Calculated properties

Compound & Symmetry & Theory & Calculated layer band gap [eV] \\
\hline
Cl$_7$OSc$_3$ & P3m1, no. 156 & DFT-HSE06 & 4.97 \\
InGeS3 & C2/m & DFT-HSE06 & 1.71 \\